Compound, Symmetry, Theory, "α_c (300 K, MLIP) [10⁻⁶/K]"
tetragonal Ga2Te5, "I4/m, no. 87", "a learned potential, quasi-harmonic to first order, on a structure that the potential relaxed and DFT didn't", 10.8